Computed values

Task: estimate the r2SCAN result for ScZr4N4(310) surface (space group No. 87).
Answer: work function Φ 2.64 eV

Task: estimate the r2SCAN+rVV10 result for amorphous germanium-tellurium-selenium (11 at.% Ge, 71 at.% Te and 18 at.% Se) (remark: a learned potential made the glass; this method failed its lab check; its conductivities tend to be low).
Answer: Allen–Feldman κ at 600 K 0.129 W/m·K

Q: What does r2SCAN give for Sr3Tl5 (space group Cmcm)?
A: The maximum ρλ over the transport axes is 33.5 ×10⁻¹⁶ Ω m².

Q: What does r2SCAN+rVV10 give for MnHf8Te6 (space group Pmmn)?
A: The d_NN(Mn–Hf) is 2.66 angstrom and the d_NN(Hf–Te) is 2.85 angstrom.

Task: estimate the r2SCAN result for YMn6Co6 (space group Immm).
Answer: magnetic moment 1.11 μB/atom

Task: estimate the r2SCAN result for La5RhGe2 (space group No. 55).
Answer: Bader volume averaged over La sites 25.9 Å^3, Bader volume averaged over Rh sites 33.2 Å^3 and Bader volume averaged over Ge sites 35.6 Å^3

Task: estimate the an optimally tuned hybrid with spin-orbit coupling result for Ba2PtH6 (space group No. 64).
Answer: calculated band-gap energy 3.00 eV

Task: estimate the HSE06 with spin–orbit coupling result for Cu2CdGeSeS3 (space group No. 8).
Answer: intrinsic S at T = 900 K (DOS scattering model) -765 μV K⁻¹

Task: estimate the r2SCAN+rVV10 result for ScInAl2O6 (space group No. 164).
Answer: formation enthalpy -3.12 eV atom⁻¹

Q: What does HSE06 with spin–orbit coupling give for holes in CaMgO2 (space group Pnma)?
A: The maximum S²σ/τ at 300 K is 25 ×10¹⁰ W/(m K² s), the maximum S²σ/τ at 600 K is 58 ×10¹⁰ W/(m K² s) and the maximum S²σ/τ at 900 K is 76 ×10¹⁰ W/(m K² s).

Task: estimate the r2SCAN result for Nb2CuSn (space group P4/mmm).
Answer: volumetric mass density 8.91 g/cm^3

Task: estimate the HSE06 result for AlInGaAsP2 (space group C2221).
Answer: calculated band-gap energy 2.08 eV

Task: estimate the r2SCAN result for PbHo2S4 (space group No. 62).
Answer: one-dimensional rms displacement of Pb atoms at 0 K 0.046 angstrom, one-dimensional rms displacement of Ho atoms at 0 K 0.035 angstrom and one-dimensional rms displacement of S atoms at 0 K 0.053 angstrom

Q: What does r2SCAN give for CsCuWTe4(100) surface (space group No. 82)?
A: The surface ionization potential is 4.82 eV.

Task: estimate the r2SCAN result for SrPb3Ge2Se8 (space group No. 5).
Answer: electron band mass 0.68 mₑ

Task: estimate the r2SCAN result for K2Ca2NpO6 (space group No. 12).
Answer: absolute local spin moment on Np including SOC 0.95 μB and total spin moment (SOC included) 0.95 μB per formula unit

Task: estimate the r2SCAN+rVV10 result for MgHgSeS (space group No. 160).
Answer: principal component of the electric field gradient at the sulfur site 5.07 ×10²¹ V/m², S quadrupolar asymmetry parameter η_Q 0.00, modulus of the sulfur nuclear quadrupole coupling e²Qq/h 8.50 MHz and highest nuclear quadrupole resonance frequency of sulfur 4.25 MHz

Q: What does r2SCAN+U give for Sr2Co(OH)6 (space group No. 14)?
A: The effective hole mass along a direction tilted 10° from the normal to the b–c plane is 7.8 mₑ, the hole effective mass along the b axis is 10 mₑ and the hole effective mass at 10° from the c axis is 14 mₑ.

Task: estimate the r2SCAN+U result for Pb2MnReO6 (space group No. 12).
Answer: μ_0M 0.36 T and spin polarisation at the Fermi level -100 %

Q: What does r2SCAN+rVV10 give for AgGaTe2 (space group No. 160)?
A: The maximum ρλ over the transport axes is 313 ×10⁻¹⁶ Ω m².

Q: What does r2SCAN+rVV10 give for Sr8CoBi3N3(100) surface (space group No. 123)?
A: The E_surf is 0.81 J m-2.

Task: estimate the HSE06 result for Y2Ni2O5 (space group No. 84).
Answer: formation enthalpy -2.60 eV atom⁻¹

Task: estimate the PBEsol+DMFT result for Fe3GaC2 (space group No. 194).
Answer: maximum dynamically screened moment of a d shell in the paramagnetic state 1.081 μB, instantaneous d-shell moment (maximum over sites) 1.961 μB and m*/m_band 2.111

Q: What does r2SCAN+U give for NiTiAsO6 (space group No. 163)?
A: The elastic constant C11 is 326 GPa, the elastic constant C12 is 146 GPa, the elastic constant C13 is 95.3 GPa, the elastic constant C33 is 207 GPa, the elastic constant C44 is 74.6 GPa and the elastic constant C15 is -7.0 GPa.